Computed values

| crystal | symmetry | theory | result | expt. |
|---|---|---|---|---|
| Cs2Mg(SO4)2·6H2O | P21/c | r2SCAN shifted to the HSE06 gap | long-wavelength limit of the optical refractive index n_∞ 1.51; clamped-ion dielectric permittivity ε(∞) 2.27; refractive index at 589 nm 1.52; static electronic birefringence 0.010; Δn at 589 nm 0.010; Abbe number (ν_d) 82 | refractive index 1.4916 (monoclinic Tutton's salt, single crystal, at 589 nm, greatest principal value) |
| Ba2AcPaAs4 | P2/m | r2SCAN shifted to the HSE06 gap+SOC | long-wavelength limit of the optical refractive index n_∞ 3.49; clamped-ion dielectric permittivity ε(∞) 12.2; refractive index at 589 nm 3.21; static electronic birefringence 0.245; Δn at 589 nm 0.073; direct absorption edge (α = 1 μm⁻¹) 0.77 eV | - |
| Cs2MnBr5 | P4/mmm | r2SCAN+U+rVV10 shifted to the HSE06 gap | long-wavelength limit of the optical refractive index n_∞ 1.93; clamped-ion dielectric permittivity ε(∞) 3.74; refractive index at 589 nm 2.06; static electronic birefringence 0.251; Δn at 589 nm 0.434; direct absorption edge (α = 1 μm⁻¹) 1.54 eV | - |
| tetragonal Br2 Tl1 | I41/a | r2SCAN+rVV10 shifted to the HSE06 gap | long-wavelength limit of the optical refractive index n_∞ 2.13; clamped-ion dielectric permittivity ε(∞) 4.54; refractive index at 589 nm 2.32; static electronic birefringence 0.024; Δn at 589 nm 0.005; direct absorption edge (α = 1 μm⁻¹) 2.52 eV | - |
| monoclinic O2 Rb2 S2 U1 | C2/m | r2SCAN shifted to the HSE06 gap+SOC | long-wavelength limit of the optical refractive index n_∞ 2.05; clamped-ion dielectric permittivity ε(∞) 4.18; refractive index at 589 nm 2.21; static electronic birefringence 0.323; Δn at 589 nm 0.562; direct absorption edge (α = 1 μm⁻¹) 2.49 eV | - |
| orthorhombic F6 Fe1 Tl2 Zn1 | Immm | r2SCAN+U shifted to the HSE06 gap | long-wavelength limit of the optical refractive index n_∞ 1.83; clamped-ion dielectric permittivity ε(∞) 3.34; refractive index at 589 nm 1.87; static electronic birefringence 0.007; Δn at 589 nm 0.007; Abbe number (ν_d) 32 | - |
| tetragonal Bi1 Cs2 Mg2 Sb1 | P4mm | r2SCAN+rVV10 shifted to the HSE06 gap | long-wavelength limit of the optical refractive index n_∞ 2.81; clamped-ion dielectric permittivity ε(∞) 7.87; refractive index at 589 nm 3.40; static electronic birefringence 0.128; Δn at 589 nm 0.231; direct absorption edge (α = 1 μm⁻¹) 1.73 eV | - |
| KCaBiF6 | P-6 | r2SCAN shifted to the HSE06 gap+SOC | long-wavelength limit of the optical refractive index n_∞ 1.67; clamped-ion dielectric permittivity ε(∞) 2.81; refractive index at 589 nm 1.70; static electronic birefringence 0.016; Δn at 589 nm 0.016; Abbe number (ν_d) 41 | - |
| monoclinic Ag1 Ge2 Hf1 O7 | C2 | r2SCAN shifted to the HSE06 gap | long-wavelength limit of the optical refractive index n_∞ 2.05; clamped-ion dielectric permittivity ε(∞) 4.20; refractive index at 589 nm 2.59; static electronic birefringence 0.245; Δn at 589 nm 0.602; direct absorption edge (α = 1 μm⁻¹) 2.21 eV | - |
| monoclinic Cs3 F6 U1 | C2/m | r2SCAN+U shifted to the HSE06 gap | long-wavelength limit of the optical refractive index n_∞ 1.52; clamped-ion dielectric permittivity ε(∞) 2.31; refractive index at 589 nm 1.54; static electronic birefringence 0.004; Δn at 589 nm 0.004; direct absorption edge (α = 1 μm⁻¹) 3.23 eV | - |
| orthorhombic Ba5 Ga2 Se8 | Cmce | r2SCAN+rVV10 shifted to the HSE06 gap | long-wavelength limit of the optical refractive index n_∞ 2.39; clamped-ion dielectric permittivity ε(∞) 5.70; refractive index at 589 nm 2.53; static electronic birefringence 0.049; Δn at 589 nm 0.059; Abbe number (ν_d) 12 | - |
| C10H12N6O2 | P21/c | r2SCAN+rVV10 shifted to the HSE06 gap | long-wavelength limit of the optical refractive index n_∞ 1.77; clamped-ion dielectric permittivity ε(∞) 3.15; refractive index at 589 nm 1.82; static electronic birefringence 0.354; Δn at 589 nm 0.396; Abbe number (ν_d) 24 | - |